ScGaMoO₆ [P4₂nm] | r²SCAN | strongest Raman line 820 cm-1 | strongest Raman line percent of area 38 | strongest Raman line efficiency 950 ×10⁻⁹ per cm per sr | total Raman efficiency 2500 ×10⁻⁹ per cm per sr | mean electronic permittivity 5.68
NiAg2Cu2Al5 [Cm] | PET-OMat-S (machine-learned potential) | lowest optical phonon at the zone centre (negative if imaginary) 74.92 cm⁻¹
PuCCl [C2/m] | r2SCAN+rVV10 | exfoliation energy 15.4 meV/Å² | exfoliation energy 33 meV/atom | layer work function 5.05 eV | layer thickness between outermost nuclei 6.60 Å | layer strain when freed 0.0 %
RhCoNi₄Al₆ [Pmm2], Zn incorporated on the Ni sublattice (site 4 of 4), on 1 of 8 sublattice sites | GGA-PBEsol | density of states within about 0.4 eV of the Fermi level 0.449 states/eV per atom | spin polarisation near the Fermi level -1.49 % | net spin moment of the cell 0.946 μB | largest spin moment on one atom 0.416 μB
WFe₇C [I4̄m2] | r²SCAN | bulk modulus 201 GPa
Ba₂RhAgGa [P4/nmm] | r²SCAN | field gradient Vzz (Rh) 2.98 ×10²¹ V/m² | field gradient's asymmetry (Rh) 0.00 | field gradient Vzz (Ag) -4.31 ×10²¹ V/m² | field gradient's asymmetry (Ag) 0.00 | field gradient Vzz (Ga) 1.68 ×10²¹ V/m² | field gradient's asymmetry (Ga) 0.00
YTa7O19 [P-6c2] | r2SCAN + spin-orbit coupling | valence spin splitting 0.00 meV | conduction spin splitting 110 meV
LiZn₂GaPb [I4̄m2] | AM05 | energy of formation 0.10 eV per atom
In₈N₅P₃ [Pm], neutral In-site vacancy (site 2 of 8), 32-atom host supercell, chemical potentials taken from the elemental phases | GGA-PBEsol (remark: doubtful: a label or description may not fit the structure that was computed) | defect formation energy 2.51 eV
CaTe₂ [I4/mcm] | r2SCAN + spin-orbit coupling (remark: The undoped crystal's own electrons and holes change the coefficient by 10 μV/K or more up to 10¹⁸ per cm³ at 300 K, up to 10¹⁹ at 600 K and up to 10²⁰ at 900 K, and the second set's often at heavier doping and lower temperature too. Those values, of which some even have their sign reversed, hang on the gap, and on giving electrons and holes the same relaxation time. r2SCAN usually makes a gap too narrow. HSE06 gives these bands a gap of 0.58 eV) | undoped carriers of each sign (300 K) 1.4e+17 per cm³ | undoped carriers of each sign (600 K) 6e+18 per cm³ | undoped carriers of each sign (900 K) 2.7e+19 per cm³
HfGeO₄ [Cmmm] | rSCAN | calculated band gap 2.23 eV
KNi2P2 [C2/m] | r²SCAN | permittivity at 633 nm (ε1) -2.1 | permittivity at 633 nm (ε2) 18